{"compound": "WCoP", "space_group": "Pnma, orthorhombic", "method": "r2SCAN", "average Bader charge of W [e]": 0.90, "average Bader charge of Co [e]": -0.05, "average Bader charge of P [e]": -0.86}
{"compound": "SrLaCuSi3", "space_group": "Fmmm, orthorhombic", "method": "r2SCAN", "average Bader charge of Sr [e]": 1.35, "average Bader charge of La [e]": 1.45, "average Bader charge of Cu [e]": -0.54, "average Bader charge of Si [e]": -0.75}
{"compound": "SrCa2ScSe4", "space_group": "P2/m, monoclinic", "method": "r2SCAN+rVV10", "average Bader charge of Sr [e]": 1.43, "average Bader charge of Ca [e]": 1.46, "average Bader charge of Sc [e]": 1.68, "average Bader charge of Se [e]": -1.51}
{"compound": "CaCuIn4", "space_group": "Cmcm, orthorhombic", "method": "r2SCAN", "average Bader charge of Ca [e]": 1.36, "average Bader charge of Cu [e]": -0.54, "average Bader charge of In [e]": -0.21}
{"compound": "Cs2TlSb2Cl9", "space_group": "P-3m1, trigonal", "method": "r2SCAN+rVV10", "average Bader charge of Cs [e]": 0.88, "average Bader charge of Tl [e]": 0.83, "average Bader charge of Sb [e]": 1.67, "average Bader charge of Cl [e]": -0.66}
{"compound": "Sr2MgAg3Ge4", "space_group": "P-4m2", "method": "r2SCAN", "average Bader charge of Sr [e]": 1.41, "average Bader charge of Mg [e]": 1.53, "average Bader charge of Ag [e]": -0.51, "average Bader charge of Ge [e]": -0.71}
{"compound": "Co2RuGaC", "space_group": "P4/mmm", "method": "r2SCAN", "average Bader charge of Co [e]": 0.33, "average Bader charge of Ru [e]": -0.02, "average Bader charge of Ga [e]": 0.46, "average Bader charge of C [e]": -1.10}
{"compound": "AgCoS2", "space_group": "R-3m, rhombohedral", "method": "r2SCAN", "average Bader charge of Ag [e]": 0.30, "average Bader charge of Co [e]": 0.82, "average Bader charge of S [e]": -0.56}
{"compound": "SrGaBi2", "space_group": "P4/nmm, tetragonal", "method": "r2SCAN+rVV10", "average Bader charge of Sr [e]": 1.37, "average Bader charge of Ga [e]": -0.10, "average Bader charge of Bi [e]": -0.64}
{"compound": "Y4RhCl5", "space_group": "C2/m, monoclinic", "method": "r2SCAN+rVV10", "average Bader charge of Y [e]": 1.75, "average Bader charge of Rh [e]": -2.85, "average Bader charge of Cl [e]": -0.83}
{"compound": "FePdCu", "space_group": "P21/m", "method": "r2SCAN", "average Bader charge of Fe [e]": 0.55, "average Bader charge of Pd [e]": -0.54, "average Bader charge of Cu [e]": -0.01}
{"compound": "La2Pd3AuP4", "space_group": "P-4m2, tetragonal", "method": "r2SCAN", "average Bader charge of La [e]": 1.67, "average Bader charge of Pd [e]": -0.32, "average Bader charge of Au [e]": -0.40, "average Bader charge of P [e]": -0.50}